DFT results

ZnGeTeO6 (P312) was studied in DFT (PBEsol), where its lowest zone-center optical phonon frequency (negative if imaginary) equals 128.8 cm⁻¹, its average high-frequency dielectric constant equals 4.380, its directionally averaged long-wavelength refractive index equals 2.093 and its Δn (ne − no) equals -0.166.
Within r²SCAN+rVV10, Na₂SrCeTe₄ (sodium strontium cerium telluride) (P2/m, #10) is found to have an energy separation between the two highest valence bands of 0.00 eV.
Ir₃Si (iridium silicide) (I4/mcm, #140) was studied in r²SCAN+DMFT at 600 K with a fixed double counting, paramagnetic, where its energy gap from paramagnetic DMFT equals 0.0 eV, its m*/m_band (DMFT) equals 1.11, its instantaneous local moment (DFT+DMFT) equals 1.31 μB and its DMFT local moment m_loc on long timescales equals 0.06 μB.
Within r2SCAN meta-GGA, amorphous ZrO₂ with a Ru₃Ti overlayer (remark: a learned potential made the glass; this method failed a lab check: effective work function on HfO₂) is found to have a Φm,eff of 4.277 eV.